First-principles data

According to r²SCAN, IrK4O6 (space group R-3c, no. 167) has an other spins edge below the valence band top of 0.51 eV and an other spins edge above the conduction band bottom of 0.11 eV.
At the r²SCAN+U level, Li12Mo5O17 (space group P-1, no. 2) shows an other spins edge below the valence band top of 0.02 eV and an other spins edge above the conduction band bottom of 0.03 eV.
According to r²SCAN+U, RbCoPuCl6 (space group P312) has an other spins edge below the valence band top of 1.47 eV and an other spins edge above the conduction band bottom of 1.82 eV.
At the r²SCAN+rVV10 level, C24H20Cl2CuN4O4 (space group P-1, no. 2) shows an other spins edge below the valence band top of 0.17 eV and an other spins edge above the conduction band bottom of 0.36 eV.